r2SCAN+rVV10 predicts that Rb2LiRhCl6 (#164) has a distance to the convex hull of 0.0 meV/atom, an atomization energy per atom of 3.48 eV/atom and a D_calc of 3.36 g/cc.